Calculated properties

When In₂Ga₂SbAs₃ (space group R3m) is calculated with DFT-PBE, the volume of the conventional unit cell (hexagonal axes) is 679.9 Å³ and the number of formula units Z is 3.
When ordered MgHf₀.₅Zr₁.₅N₃ (space group C2/m) is calculated with DFT-r2SCAN, the unit cell volume (24 atoms) is 276.2 Å³.
We ran DFT-r2SCAN on CsPO₃ (cesium metaphosphate) (space group P2₁) and found that its unit cell volume is 198.9 Å³, its number of formula units Z is 2 and its volume per atom is 19.89 Å³.
When CaNi₂Si (space group P6₃/mmc) is calculated with DFT-PBEsol, the conventional cell volume (Z = 2) is 131.1 Å³.
We ran HSE06+D3 on RhTe₆I₃ (space group R3̄c) and found that its unit-cell volume (hexagonal axes) is 1897 Å³ and its number of atoms in the cell is 60.
We ran r2SCAN+D3(BJ) on HgSbS₃ (space group Cmc2₁) and found that its volume of the unit cell is 467.0 Å³ and its number of formula units Z is 4.
When ZnCd3Se4 (space group P-43m) is calculated with DFT-HSE06, the unit cell volume is 219.4 Å³ and the number of formula units Z is 1.
When PdAg (space group Pmmn) is calculated with DFT-r2SCAN, the unit cell volume is 64.30 Å³ and the number of formula units Z is 2.